DFT results

* Ca2FePtO6 (space group P21/c): r2SCAN+U average Bader volume per Ca atom 11.2 Å³, average Bader volume per Fe atom 7.3 Å³, average Bader volume per Pt atom 11.7 Å³, average Bader volume per O atom 12.1 Å³
* Heusler SnAg₂Li (space group Fm3̄m): DFT-r2SCAN average Bader volume per Li atom 3.7 Å³, average Bader volume per Ag atom 22.6 Å³, average Bader volume per Sn atom 23.6 Å³
* MgTlTeI (space group P3m1): r2SCAN+rVV10 average Bader volume per Tl atom 32.9 Å³, average Bader volume per Mg atom 7.7 Å³, average Bader volume per Te atom 54.4 Å³, average Bader volume per I atom 53.1 Å³
* Ga₃Ru₂CoSc₃ (space group P6̄2m): DFT-r2SCAN average Bader volume per Sc atom 10.5 Å³, average Bader volume per Co atom 15.9 Å³, average Bader volume per Ru atom 23.2 Å³, average Bader volume per Ga atom 16.8 Å³
* MnYB₄ (space group Pbam): DFT-r2SCAN average Bader volume per Y atom 12.4 Å³, average Bader volume per Mn atom 9.7 Å³, average Bader volume per B atom 9.1 Å³
* Cs3BiPu2Te6 (space group C2/m): r2SCAN+rVV10 average Bader volume per Cs atom 40.7 Å³, average Bader volume per Bi atom 27.1 Å³, average Bader volume per Pu atom 23.9 Å³, average Bader volume per Te atom 48.7 Å³
* CuNiMg (space group Imma): DFT-r2SCAN average Bader volume per Mg atom 5.9 Å³, average Bader volume per Ni atom 17.7 Å³, average Bader volume per Cu atom 16.6 Å³
* Zn₄Mg₂Ba₃ (space group C2/m): DFT-r2SCAN average Bader volume per Ba atom 31.8 Å³, average Bader volume per Mg atom 15.5 Å³, average Bader volume per Zn atom 37.1 Å³
* Ba₇RhB₆O₁₈ (space group R3̄): DFT-r2SCAN average Bader volume per Ba atom 24.0 Å³, average Bader volume per Rh atom 11.5 Å³, average Bader volume per B atom 1.7 Å³, average Bader volume per O atom 15.5 Å³
* Al₇MgBa₂ (space group P4̄m2): DFT-r2SCAN average Bader volume per Ba atom 27.3 Å³, average Bader volume per Mg atom 8.3 Å³, average Bader volume per Al atom 25.8 Å³
* Co₄La₂Ba₂O₁₁ (space group P2/m): r2SCAN+U average Bader volume per Ba atom 21.3 Å³, average Bader volume per La atom 17.0 Å³, average Bader volume per Co atom 8.4 Å³, average Bader volume per O atom 12.0 Å³
* IrTe2 (space group Pa-3): DFT-r2SCAN average Bader volume per Ir atom 20.3 Å³, average Bader volume per Te atom 24.2 Å³